DFT results

When Sr3Pd2Sb3 (space group Cmcm) is calculated with r2SCAN+rVV10, the E$_{f}$ is -1.0 eV atom⁻¹. When intermetallic Sr$_{3}$Co$_{2}$Rh$_{2}$ (space group Immm, no. 71) is calculated with r2SCAN, the E$_{f}$ is 0.0 eV atom⁻¹.